First-principles data

1. Ca5ScAg6 in Cmmm: DFT (r2SCAN) ρλ product along the least favorable axis 14.8 ×10⁻¹⁶ Ω m²
2. LaSF(001) [P4/nmm]/BN(0001) [P63/mmc] heterostructure: r2SCAN+rVV10 with HSE06 band edges ΔE_v (LaSF relative to BN) -0.06 eV, ΔE_c (LaSF relative to BN) -3.23 eV
3. film of Ta(110) on TiO2(001) (anatase structure): r2SCAN+rVV10 with HSE06 band edges electron barrier height 0.07 eV
4. Fm-3m Pt(100) on P21/m ZrTe3(001): r2SCAN+rVV10 work of separation 2.00 J/m^2, minimum distance across the interface d_min 2.57 Å, work function of Pt minus that of ZrTe3 0.862 eV
5. Cd6MnO8 in Fm-3m: DFT (r2SCAN) calculated E_g 0.8 eV
6. Ba3SrO4 in Pm-3m: DFT (r2SCAN) E_form -2.8 eV per atom
7. HfTe3O8 in Ia-3: hybrid DFT (HSE06) calculated smallest direct band-gap energy E_g,dir 5.23 eV, calculated band gap with SOC 5.08 eV, calculated minimum direct band gap with spin-orbit coupling 5.08 eV
8. Co2NiPd in P4/nmm: DFT (r2SCAN) net magnetic moment μ 1.2 Bohr magnetons per atom
9. MnNiPtGa in F-43m: DFT (r2SCAN) V/N 14 Å³/atom
10. Rb2CuVS4 in Fddd: HSE06+D3 E_form -1.1 eV per atom
11. CsYbSe2 in P63/mmc: r2SCAN+rVV10 shortest Yb–Se bond length 2.85 Å, shortest Cs–Se bond length 3.56 Å
12. zinc-blende GeSi in F-43m, Bi on Ge's site: a hydrogen-like model (on r2SCAN's band mass) (remark: a hydrogen-like estimate) E_C − E_D (HSE06) 0.02 eV, depth of the deepest CTL from the closest band edge (HSE06 hybrid functional) 0.02 eV